Simulation summary

[r2SCAN] Ba1 Pt4 Si4 (No. 87): E_hull = 5 meV atom⁻¹, crystal binding energy relative to isolated atoms = 5.70 eV atom⁻¹, N(EF) = 0.22 per eV per atom, bare linear specific-heat coefficient γb = 4.68 mJ/(mol K²), theoretical density = 10.27 g/cm³, E_form (SOC) = -0.851 eV atom⁻¹
[r2SCAN+rVV10] P1 Se3 Sn4 (No. 139): E_hull = 78 meV atom⁻¹, crystal binding energy relative to isolated atoms = 3.49 eV atom⁻¹, N(EF) = 0.35 per eV per atom, bare linear specific-heat coefficient γb = 6.64 mJ/(mol K²), theoretical density = 6.10 g/cm³, E_form (SOC) = -0.288 eV atom⁻¹
[r2SCAN] EuCoGeN (P4/nmm): E_hull = 0.0 meV atom⁻¹, crystal binding energy relative to isolated atoms = 4.58 eV atom⁻¹, N(EF) = 0.77 per eV per atom, bare linear specific-heat coefficient γb = 7.24 mJ/(mol K²), theoretical density = 8.16 g/cm³
[r2SCAN] FeRh4Ga3 (P4/mmm): E_hull = 0.0 meV atom⁻¹, crystal binding energy relative to isolated atoms = 5.01 eV atom⁻¹, N(EF) = 0.28 per eV per atom, bare linear specific-heat coefficient γb = 5.20 mJ/(mol K²), theoretical density = 10.44 g/cm³
[r2SCAN] Ba1 Co1 Ge2 (No. 63): E_hull = 160 meV atom⁻¹, crystal binding energy relative to isolated atoms = 3.94 eV atom⁻¹, N(EF) = 0.40 per eV per atom, bare linear specific-heat coefficient γb = 3.76 mJ/(mol K²), theoretical density = 6.32 g/cm³
[r2SCAN] Bi6 O12 Ru1 (No. 2): entropy of lattice vibrations at 50 K = 66 J/(mol K), entropy of lattice vibrations at 100 K = 179 J/(mol K), entropy of lattice vibrations at 200 K = 376 J/(mol K), entropy of lattice vibrations at 298 K = 526 J/(mol K), entropy of lattice vibrations at 600 K = 830 J/(mol K), entropy of lattice vibrations at 1000 K = 1066 J/(mol K)
[r2SCAN] Ir1 Ni2 Pd1 (No. 47): E_hull = 72 meV atom⁻¹, crystal binding energy relative to isolated atoms = 5.08 eV atom⁻¹, N(EF) = 0.91 per eV per atom, bare linear specific-heat coefficient γb = 8.56 mJ/(mol K²), theoretical density = 13.63 g/cm³, E_form (SOC) = 0.043 eV atom⁻¹
[r2SCAN+DMFT at 600 K with a fixed double counting] Co7 Fe1 (No. 225): proportion of states on the magnetic ions at the poorer edge of the DMFT band gap, defined as 0 if the gap is absent or set by a broad band = 0.00 %, electronic heat capacity coefficient by DMFT = 84.8 mJ/(mol K²)
[r2SCAN] Cu1 Hf1 Ni1 Pt1 (No. 119): E_hull = 39 meV atom⁻¹, crystal binding energy relative to isolated atoms = 5.80 eV atom⁻¹, N(EF) = 0.36 per eV per atom, bare linear specific-heat coefficient γb = 3.40 mJ/(mol K²), theoretical density = 14.37 g/cm³, E_form (SOC) = -0.646 eV atom⁻¹
[r2SCAN] ScPt2Si2 (P4/nmm): E_hull = 30 meV atom⁻¹, crystal binding energy relative to isolated atoms = 5.97 eV atom⁻¹, N(EF) = 0.51 per eV per atom, bare linear specific-heat coefficient γb = 6.05 mJ/(mol K²), theoretical density = 10.11 g/cm³, E_form (SOC) = -1.014 eV atom⁻¹
[r2SCAN] Sr2PdPt3 (R-3m): E_hull = 0.0 meV atom⁻¹, crystal binding energy relative to isolated atoms = 5.00 eV atom⁻¹, N(EF) = 0.61 per eV per atom, bare linear specific-heat coefficient γb = 8.64 mJ/(mol K²), theoretical density = 12 g/cm³, E_form (SOC) = -0.853 eV atom⁻¹
[r2SCAN] Au3 Ga2 La1 (No. 12): E_hull = 58 meV atom⁻¹, crystal binding energy relative to isolated atoms = 3.91 eV atom⁻¹, N(EF) = 0.49 per eV per atom, bare linear specific-heat coefficient γb = 6.84 mJ/(mol K²), theoretical density = 11.6 g/cm³, E_form (SOC) = -0.608 eV atom⁻¹